Computed values

We ran HSE06 on Hg$_2$SnGeP$_4$ (space group I$\bar{4}$) and found that its average volume per atom is 24 Å3/atom. We ran r²SCAN on Na$_3$BeAlSi$_2$O$_8$ (space group P2$_1$2$_1$2) and found that its rms displacement u$_{rms}$ of Na along [100] at T = 298 K is 0.113 Å, its rms displacement of Na along the b axis at 298 K is 0.112 Å, its root-mean-square displacement of sodium along the c axis at 298 K is 0.110 Å, its rms displacement u$_{rms}$ of Be along [100] at T = 298 K is 0.082 Å, its rms displacement of Be along the b axis at 298 K is 0.079 Å and its root-mean-square displacement of beryllium along the c axis at 298 K is 0.076 Å.